Calculated properties

AgFeBr4 (I-4) by r²SCAN+rVV10 => calculated density 4.41 g/cc, E_compound − E_competing phases 2 meV/atom, cohesive energy Ec 2.93 eV per atom